## B2 ZrRu [Pm-3m]
r2SCAN with the coupling to phonons results
r2SCAN Sommerfeld coefficient: 1.30 mJ/(mol K²)

## YSn4As5 [I4/m]
r2SCAN with the coupling to phonons results
r2SCAN Sommerfeld coefficient: 11.60 mJ/(mol K²)

## Ba₄Pt₃Si [Amm2]
r2SCAN with the coupling to phonons results
r2SCAN Sommerfeld coefficient: 20.41 mJ/(mol K²)

## SrRh6SiSb3 [P-6m2]
r2SCAN with the coupling to phonons results
r2SCAN Sommerfeld coefficient: 11.34 mJ/(mol K²)

## Zr₂Nb₃Se [P4/nmm]
r2SCAN with the coupling to phonons results
r2SCAN Sommerfeld coefficient: 31.66 mJ/(mol K²)

## ScRu₂Al [Fm-3m]
r2SCAN with the coupling to phonons results
r2SCAN Sommerfeld coefficient: 15.28 mJ/(mol K²)

## SrPtAl₂ [Cmcm]
r2SCAN with the coupling to phonons results
r2SCAN Sommerfeld coefficient: 5.69 mJ/(mol K²)

## Nb12AlGe2Te [Fm-3]
r2SCAN with the coupling to phonons results
r2SCAN Sommerfeld coefficient: 134.44 mJ/(mol K²)

## BaLaPt₂ [P2₁/m]
r2SCAN with the coupling to phonons results
r2SCAN Sommerfeld coefficient: 5.97 mJ/(mol K²)

## SrNiSb [P-6m2]
r2SCAN with the coupling to phonons results
r2SCAN Sommerfeld coefficient: 6.44 mJ/(mol K²)

## Y₂ZrH₈ [R-3m]
r2SCAN with the coupling to phonons results
r2SCAN Sommerfeld coefficient: 3.53 mJ/(mol K²)

## BaIr₂BP [P4/nmm]
r2SCAN with the coupling to phonons results
r2SCAN Sommerfeld coefficient: 8.35 mJ/(mol K²)